Computed values

- Ti₂CrPt₂CuAl₂ [P-4m2, no. 115]: DFT (r2SCAN) magnitude of CQ(Cr) 4.83 MHz, highest NQR transition frequency for Cr 2.42 MHz, Vzz at the Al nucleus -0.92 ×10²¹ V/m², EFG asymmetry parameter η at the Al site 0.65, magnitude of CQ(Al) 3.27 MHz, highest NQR transition frequency for Al 0.918 MHz
- CdBeS₂ [Pna2₁, no. 33], Cd-on-S antisite (Cd_S), 4a site (0.05, 0.6, 0.66), most favorable growth conditions for the defect: r2SCAN with HSE06 band edges (remark: further charges may be stable) ΔEf(q = +2) with the Fermi energy at the VBM -1.06 eV, ΔEf(q = +1) with the Fermi energy at the VBM 1.10 eV, ΔEf(q = 0) with the Fermi energy at the VBM 3.65 eV, ΔEf(q = -1) with the Fermi energy at the VBM 6.83 eV, ΔEf(q = -2) with the Fermi energy at the VBM 10.54 eV, ΔEf(q = -3) with the Fermi energy at the VBM 14.63 eV
- CuAlTe₂ (copper aluminum ditelluride) [Pm, no. 6]: r2SCAN+rVV10 stiffness coefficient c46 -1.0 GPa
- KLi₂VS₄ [Ama2, no. 40]: r2SCAN+rVV10 shifted to the HSE06 gap theoretical onset–gap separation (E_onset − E_gap) 0.20 eV, direct absorption onset at α = 10 μm⁻¹ 2.99 eV, α_direct at λ = 589 nm 0.00 per μm, ideal solar cell efficiency η (thickness L = 0.5 μm, direct absorption) 9.1 %
- CsYFeCl₆ [C2, no. 5]: r2SCAN+U+rVV10 magnetic moment per atom 0.44 μB/atom
- pyrophyllite dehydroxylate (Al₂Si₄O₁₁), Si-site P (P_Si), Wyckoff 2i, at 0.23 0.51 0.7 in direct coordinates: hybrid DFT (HSE06) (+/−) charge transition level above the VBM 4.59 eV, (+/−) charge transition level below the CBM 1.53 eV
- Ca₂Ag₃AuGa₄ [P-4m2, no. 115]: DFT (r2SCAN) (remark: metallic, and in good metals electrons carry most of the heat) ratio of bulk to shear moduli (K/G) 3.63, longitudinal speed of sound 3.67 km/s, sound velocity vT (shear mode) 1.65 km/s, average acoustic velocity 1.86 km/s, TD 202 K, minimum lattice thermal conductivity κ_min 0.52 W/(m·K)
- Fe₆PtPdNi₂ [P4mm, no. 99]: MACE-MPA-0 (machine-learned potential) mean atomic volume 12.7 Å^3/atom
- VGaO₂ [R-3m, no. 166]: WC (remark: doubtful: it includes the strain energy of another functional's geometry) formation energy from the elements -1.80 eV/atom
- Ni₂ZrSb [P6₃/mmc, no. 194]: DFT (r2SCAN) position of the reflectivity dip 510 nm, dip reflectance 44 %
- Mg₈Cu₂In [C2/m, no. 12]: DFT (r2SCAN) mean Bader basin volume V_Bader of Mg 9.9 Å3, mean Bader basin volume V_Bader of Cu 48.1 Å3, mean Bader basin volume V_Bader of In 53.2 Å3
- Dy2VO5 [P21/c]: r2SCAN+U V–O nearest-neighbor distance 1.76 angstrom, Dy–O nearest-neighbor distance 2.23 angstrom
- K₂PbI₄ [Cmmm, no. 65]: r2SCAN shifted to the HSE06 gap + SOC direct absorption onset at α = 1 μm⁻¹ 3.18 eV, theoretical onset–gap separation (E_onset − E_gap) 0.18 eV, direct absorption onset at α = 10 μm⁻¹ 3.20 eV, α_direct at λ = 589 nm 0.00 per μm, ideal solar cell efficiency η (thickness L = 0.5 μm, direct absorption) 2.7 %
- InSb2O4Br [P4/mmm]: DFT (r2SCAN) effective mass of electrons in the (001) plane 0.23 m₀, c-axis electron effective mass 0.40 m₀
- α-Al2O3 [R-3c], F on O's site next to Hf on Al's site: DFT (r2SCAN) (remark: some electrons of F_O–Hf_Al(-3) may be the host's own; some electrons of Hf_Al(-2) may be the host's own) binding energy Eb for (F_O-Hf_Al)′′′ from F_O′ + Hf_Al′′ (> 0 is attractive) 2.75 eV
- Sc₃AsSe₆ [F222, no. 22]: r2SCAN+rVV10 density 4.67 g/cm^3, cohesion energy 4.69 eV/atom
- AgRhF₆ [P-1, no. 2]: DFT (r2SCAN) modulus of elasticity in shear 13.9 GPa, elastic modulus 35.9 GPa, transverse contraction ratio 0.30, density 4.98 g/cm^3, bulk modulus under hydrostatic loading 27.7 GPa, universal elastic anisotropy (AU) 4.1
- Mo₂AlC [R3m, no. 160]: DFT (r2SCAN) g(EF) 0.45 per eV per atom
- Bi₄Te₃Se₃ [Cm, no. 8], at T = 300 K: r2SCAN+rVV10 100 × F_cubic/F_harmonic at classical thermal displacements 20, percentage of the inverse lifetime of heat-carrying phonons due to four-phonon collisions 6, percentage of κ_lat carried by phonon coherences 10
- TaS3 [P21/m], electrons: HSE06 + SOC max. power factor/τ (T = 300 K) 3.9 ×10¹⁰ W/(m K² s), max. power factor/τ (T = 600 K) 10 ×10¹⁰ W/(m K² s), max. power factor/τ (T = 900 K) 15 ×10¹⁰ W/(m K² s)
- MgCdHg4Te6 [P3m1], +1% biaxial strain in the (0001) plane: DFT (LDA) theoretical VBM–CBM gap 0.00 eV
- Ir3Si5 [P21/c], (10-1) surface, ending in 4 Si over Ir, from the bulk band edges: hybrid DFT (HSE06) valence band maximum below the vacuum level 5.20 eV
- Sc₂LiCuO₄ [R-3m, no. 166], (1,1) superlattice: hybrid DFT (HSE06) mean atomic volume 12.7 Å^3/atom
- CoAl₄B₂O₁₀ [P2₁/c, no. 14], at T = 300 K: r2SCAN+U median heat-carrier MFP 51 nm, median vg of heat-carrying phonons 5.5 km/s, median lifetime of heat-carrying phonons 9.1 ps
- Ag₄Al₅ [P-1, no. 2]: r2SCAN+D3(BJ)-ATM density of states N(E) averaged over approximately EF ± 0.4 eV 0.311 states/eV per atom
- Pd₃Ag [Pmm2, no. 25]: DFT (r2SCAN) spectral reflectance R(λ) at 450 nm 57 %, spectral reflectance R(λ) at 550 nm 60 %, spectral reflectance R(λ) at 633 nm 63 %, spectral reflectance R(λ) at 650 nm 64 %
- Ti₃Ru₂Sn₃ [P-62m, no. 189]: DFT (r2SCAN) modulus of elasticity in shear 66.6 GPa, elastic modulus 173 GPa, transverse contraction ratio 0.30, density 8.22 g/cm^3, bulk modulus under hydrostatic loading 142 GPa, universal elastic anisotropy (AU) 0.11
- SrInAlF6 [P312]: DFT (r2SCAN) F 2p orbital occupancy per atom 5.7, F 2p-band center vs. VBM (occupied states) -3.69 eV
- 312 MAX phase Ti₃C₂Ge: HISS+SOC density of states N(E) averaged over approximately EF ± 0.4 eV 0.251 states/eV per atom
- YScAg₄ [Cmmm, no. 65]: DFT (r2SCAN) Y 4d PDOS at EF (states/eV/Y atom) 0.58, Sc 3d PDOS at EF (states/eV/Sc atom) 0.69, Ag 4d PDOS at EF (states/eV/Ag atom) 0.022
- RbZn₂F₆ [P-31m, no. 162]: DFT (r2SCAN) ħω_p 0.39 eV, √⟨v_F²⟩ 0.48 ×10⁵ m/s, interconnect figure of merit ρλ 183 ×10⁻¹⁶ Ω m², minimum plasma frequency 0.08 eV, plasma frequency along the direction where it is highest 0.47 eV, best-axis ρλ 124 ×10⁻¹⁶ Ω m²
- LiMg₃Ga₃Te₈ [P-4, no. 81]: DFT (r2SCAN) modulus of elasticity in shear 15 GPa, elastic modulus 40 GPa